At the r2SCAN+rVV10 level, TiTe2 (R-3m) shows a DOS(E_F) (with SOC) of 0.43 per eV per atom.

At the r2SCAN+rVV10 level, Na2UTi2Te6 (C2/m) shows a DOS(E_F) (with SOC) of 0.26 per eV per atom.

According to DFT-r2SCAN, Ca2CuSn3 (Pmm2) has a DOS(E_F) (with SOC) of 0.29 per eV per atom.

According to DFT-r2SCAN, La2Pd2Sn (Immm) has a DOS(E_F) (with SOC) of 0.30 per eV per atom.